[r2SCAN+rVV10 shifted to the HSE06 gap] strontium yttrium silver selenide (SrYAgSe₃) (space group Pnma, no. 62): n_a(589 nm) = 2.77, real part of the refractive index for E ∥ b at 589 nm = 2.81, RI at 589 nm (along c) = 2.76
[DFT-r2SCAN] platinum tin antimonide (PtSnSb) (space group P2/m, no. 10): reflectance (λ = 450 nm) = 55 %, reflectance (λ = 550 nm) = 52 %, reflectance (λ = 633 nm) = 49 %, reflectance (λ = 650 nm) = 49 %
[DFT-r2SCAN] Sr-Pt-In compound SrPtIn₂ (space group Cmcm, no. 63): superconducting critical temperature T_c at μ* = 0.10 = 0.10 K, superconducting critical temperature T_c at μ* = 0.16 = 0.00 K
[DFT-r2SCAN] lanthanum nickel rhodium germanide (La₂NiRh₄Ge₃) (space group P-4m2, no. 115): electron occupation of the 5d subshell per lanthanum atom = 2.1, centroid of the occupied La 5d PDOS (E_F = 0) = -2.72 eV, electron occupation of the 4f subshell per lanthanum atom = 0.2, centroid of the occupied La 4f PDOS (E_F = 0) = -1.99 eV, electron occupation of the 3d subshell per nickel atom = 8.8, centroid of the occupied Ni 3d PDOS (E_F = 0) = -1.73 eV
[DFT-r2SCAN] CaHfGe2O7 (space group C2): conduction-band Fröhlich electron–phonon coupling constant = 2.81, stabilisation energy of the electron polaron = 147 meV, polaronic electron mass = 0.83 m_0, α_h = 6.82, effective LO phonon energy ħω_LO = 50 meV
[DFT-r2SCAN] Sc4Co2NiIr (space group R-3m): CIE 1976 lightness = 72, CIE a* = 5, colour coordinate b* = -1, chroma (C*_ab) = 5
[r2SCAN+U] lanthanum ferrite (LaFeO₃) (space group Imma, no. 74): largest spin magnetic moment in an atom-centered sphere = 3.92 μB, average spin splitting within 1 eV below the valence band maximum = 0.041 eV, average spin splitting within 1 eV above the conduction band minimum = 0.014 eV, ΔE (lowest non-altermagnetic order minus lowest altermagnetic order) = 66 meV per magnetic atom; vs expt.: LaFeO3 (Pnma): ordered moment 4.6 μB (for Fe)
[r2SCAN+rVV10] lead tin bromide (PbSnBr₄) (space group C2/m, no. 12): electron effective mass along b = 0.32 m_0, electron effective mass along the c axis = 0.33 m_0, m_e* (⊥ bc) = 1.3 m_0
[r2SCAN with HSE06 band edges] Au2Ga on InAlP2(001) (remark: this method failed its lab check): n-type Schottky barrier = 1.29 eV, p-type Schottky barrier = 0.94 eV
[r2SCAN+rVV10] trigonal La₂O₃(0001) on cubic Al(100) (remark: an idealized interface; this method failed its lab check): inverse interfacial capacitance density at fixed ionic positions = -1.3 m²/F, clamped-ion equivalent oxide thickness change ΔEOT = -0.4 Å
[r2SCAN+rVV10] CaSb₂Te₄ (space group R-3m, no. 166): calculated density = 5.72 g/cm3, energy above the convex hull of competing phases = 39 meV/atom, cohesive energy (E_coh) = 3.15 eV/atom
[DFT-r2SCAN] AgCd2GaS4 (space group Pmn21): low-frequency dielectric constant = 9.0